Computed values

Compound  Space group  Case  Method  Remark  Result  experimental value
HfTa2Se6  C2/m, monoclinic  -  r2SCAN+rVV10  -  energy above hull 41 meV/atom; cohesive energy 5.50 eV/atom; states at Fermi level 0.51 per eV per atom; unenhanced Sommerfeld coefficient 10.80 mJ/(mol K²); density 8.12 g/cm³; formation energy with spin-orbit coupling -1.097 eV/atom  -
RuIr2Co2  P-3m1  (10-10) surface, 4.6 Å film  PBEsol+DMFT  -  electronic heat capacity coefficient γ 80.10 mJ/(mol K²)  -
Ti2SiC  P6_3/mmc, hexagonal  -  PBEsol+DMFT  -  electronic heat capacity coefficient γ 4.692 mJ/(mol K²)  -
Co2Mg3  P-3m1, trigonal  -  PBEsol+DMFT  -  electronic heat capacity coefficient γ 35.040 mJ/(mol K²)  -
AgRuO3  R-3, rhombohedral  -  r2SCAN meta-GGA  -  isochoric heat capacity (50 K) 24.5 J/(mol K); isochoric heat capacity (100 K) 47.5 J/(mol K); isochoric heat capacity (200 K) 81.5 J/(mol K); isochoric heat capacity (298 K) 99.5 J/(mol K); isochoric heat capacity (600 K) 117.0 J/(mol K); isochoric heat capacity (1000 K) 122.0 J/(mol K)  -
a-C-B-H (32 at.% B and 5 at.% H, balance C, mass density 2.732 g cm⁻³)  -  -  r2SCAN+rVV10  a learned potential made the glass; the glass is under strong stress  vibrational entropy at 300 K 0.639 k_B per atom; zero-point energy 157 meV/atom  -
Tl3Cu2Br2Cl5  I4/mmm, tetragonal  -  r2SCAN+U+rVV10  -  energy above hull 26 meV/atom; states at Fermi level 0.16 per eV per atom; unenhanced Sommerfeld coefficient 4.4 mJ/(mol K²); density 5.99 g/cm³; formation energy with spin-orbit coupling -0.826 eV/atom  -
NiTiF6  R-3, rhombohedral  -  r2SCAN+U, quasi-harmonic to first order, at constant pressure, with the electrons' part, if any  -  heat capacity at constant pressure at 300 K by r2SCAN+U 165.6 J/(mol K)  -
orthorhombic CaHfO3  Pnma, orthorhombic  -  r2SCAN meta-GGA  -  vibrational entropy (50 K) 6.0 J/(mol K); vibrational entropy (100 K) 26.0 J/(mol K); vibrational entropy (200 K) 69.5 J/(mol K); vibrational entropy (298 K) 106.0 J/(mol K); vibrational entropy (600 K) 182.5 J/(mol K); vibrational entropy (1000 K) 244.0 J/(mol K)  standard entropy 100.5 J/(mol K) (298 K)
CoIn3  P42/mnm  -  r2SCAN meta-GGA  -  isochoric heat capacity (50 K) 43.2 J/(mol K); isochoric heat capacity (100 K) 74.8 J/(mol K); isochoric heat capacity (200 K) 92.0 J/(mol K); isochoric heat capacity (298 K) 96.0 J/(mol K); isochoric heat capacity (600 K) 98.8 J/(mol K); isochoric heat capacity (1000 K) 99.6 J/(mol K)  -
Hf2MnRh  P4/mmm  -1.6% uniaxial strain along [110]  PBEsol+DMFT  -  electronic heat capacity coefficient γ 2.632 mJ/(mol K²)  -
BaSr2In  Immm  -  r2SCAN meta-GGA  -  energy above hull 74 meV/atom; cohesive energy 2.28 eV/atom; states at Fermi level 1.01 per eV per atom; unenhanced Sommerfeld coefficient 9.56 mJ/(mol K²); density 3.77 g/cm³  -
Pr6Fe13Sn  I4/mcm, tetragonal  -  r2SCAN meta-GGA  -  energy above hull 25 meV/atom; states at Fermi level 0.74 per eV per atom; unenhanced Sommerfeld coefficient 34.8 mJ/(mol K²); density 7.09 g/cm³; net moment without 4f moments 0.00 μB per formula unit  -
W2IrRu  Cmmm, orthorhombic  -  PBEsol+DMFT  -  electronic heat capacity coefficient γ 7.864 mJ/(mol K²)  -
La8FeGa2  C2/m, monoclinic  -  r2SCAN meta-GGA  -  energy above hull 80 meV/atom; cohesive energy 4.00 eV/atom; states at Fermi level 0.80 per eV per atom; unenhanced Sommerfeld coefficient 20.9 mJ/(mol K²); density 6.54 g/cm³  -
amorphous Si35Zr15Te50 oxide  -  -  r2SCAN+rVV10  a learned potential made the glass  vibrational entropy at 300 K 2.39 k_B per atom; zero-point energy 77.5 meV/atom  -
La5Mo4O16  P1, triclinic  -  r2SCAN+U  -  isochoric heat capacity (50 K) 92 J/(mol K); isochoric heat capacity (100 K) 222 J/(mol K); isochoric heat capacity (200 K) 405 J/(mol K); isochoric heat capacity (298 K) 495 J/(mol K); isochoric heat capacity (600 K) 585 J/(mol K); isochoric heat capacity (1000 K) 610 J/(mol K)  -
Sc4Ni3Ir  Pmmm, orthorhombic  -  r2SCAN meta-GGA  -  energy above hull 9 meV/atom; cohesive energy 5.29 eV/atom; states at Fermi level 0.59 per eV per atom; unenhanced Sommerfeld coefficient 11.04 mJ/(mol K²); density 7.16 g/cm³; formation energy with spin-orbit coupling -0.632 eV/atom  -
SrEuAg2S2F2  P4mm  -  r2SCAN meta-GGA  -  energy above hull 31 meV/atom; cohesive energy 4.42 eV/atom; states at Fermi level 0.28 per eV per atom; unenhanced Sommerfeld coefficient 5.28 mJ/(mol K²); density 6.22 g/cm³  -
TaTiMn4B2  Amm2, orthorhombic  +0.8% uniaxial strain along [100]  PBEsol+DMFT  -  electronic heat capacity coefficient γ 32.744 mJ/(mol K²)  -
La2Ag5Zn5  Pmmm, orthorhombic  -  r2SCAN meta-GGA  -  energy above hull 4 meV/atom; cohesive energy 2.74 eV/atom; states at Fermi level 0.50 per eV per atom; unenhanced Sommerfeld coefficient 14.2 mJ/(mol K²); density 8.11 g/cm³  -
a-Sn0.56Ga0.23In0.21O1.78  -  -  r2SCAN+rVV10  a learned potential made the glass  vibrational entropy at 300 K 2.41 k_B per atom; zero-point energy 67.9 meV/atom  -
BaBiPtO6  P312, trigonal  -  r2SCAN meta-GGA  -  isochoric heat capacity (50 K) 47.7 J/(mol K); isochoric heat capacity (100 K) 90.9 J/(mol K); isochoric heat capacity (200 K) 148.5 J/(mol K); isochoric heat capacity (298 K) 180.0 J/(mol K); isochoric heat capacity (600 K) 211.5 J/(mol K); isochoric heat capacity (1000 K) 219.6 J/(mol K)  -
BaAgIn4  Cmcm, orthorhombic  -  r2SCAN meta-GGA  -  energy above hull 56 meV/atom; cohesive energy 2.79 eV/atom; states at Fermi level 0.32 per eV per atom; unenhanced Sommerfeld coefficient 4.50 mJ/(mol K²); density 7.16 g/cm³  -
Co2Se3  P21/m  -0.5% uniaxial strain along [001]  PBEsol+DMFT  -  electronic heat capacity coefficient γ 8.550 mJ/(mol K²)  -
GaNpO  Pmmn, orthorhombic  -  r2SCAN meta-GGA  -  energy above hull 255 meV/atom; cohesive energy 5.22 eV/atom; states at Fermi level 0.39 per eV per atom; unenhanced Sommerfeld coefficient 2.79 mJ/(mol K²); density 10.1 g/cm³; formation energy with spin-orbit coupling -1.810 eV/atom  -
CaLaIn2  I4/mmm, tetragonal  -  r2SCAN meta-GGA  -  energy above hull 0.0 meV/atom; cohesive energy 3.34 eV/atom; states at Fermi level 0.38 per eV per atom; unenhanced Sommerfeld coefficient 3.60 mJ/(mol K²); density 5.74 g/cm³  -
Ag2TeSeS2  Cc, monoclinic  -  r2SCAN+rVV10  -  vibrational entropy (50 K) 55.8 J/(mol K); vibrational entropy (100 K) 117.0 J/(mol K); vibrational entropy (200 K) 201.6 J/(mol K); vibrational entropy (298 K) 256.8 J/(mol K); vibrational entropy (600 K) 358.8 J/(mol K); vibrational entropy (1000 K) 434.4 J/(mol K)  -
G-phase Ti6Ni7Al16  -  -  r2SCAN meta-GGA  -  vibrational entropy (50 K) 26 J/(mol K); vibrational entropy (100 K) 145 J/(mol K); vibrational entropy (200 K) 435 J/(mol K); vibrational entropy (298 K) 670 J/(mol K); vibrational entropy (600 K) 1140 J/(mol K); vibrational entropy (1000 K) 1499 J/(mol K)  -
Au7Ga2 with Pd on 4 of 21 Au sites  -  -  r2SCAN meta-GGA  -  volume change on forming from the elements -3.92 %; heat of formation -0.194 eV/atom; energy above competing phases 0.035 eV/atom  -
a-Si0.21Se0.79  -  -  r2SCAN+rVV10  a learned potential made the glass  vibrational entropy at 300 K 4.63 k_B per atom; zero-point energy 34.2 meV/atom  -
AgBi2Se3Cl  P21/m  -  r2SCAN+rVV10  -  vibrational entropy (50 K) 61.6 J/(mol K); vibrational entropy (100 K) 144.2 J/(mol K); vibrational entropy (200 K) 252.0 J/(mol K); vibrational entropy (298 K) 319.2 J/(mol K); vibrational entropy (600 K) 439.6 J/(mol K); vibrational entropy (1000 K) 528.5 J/(mol K)  -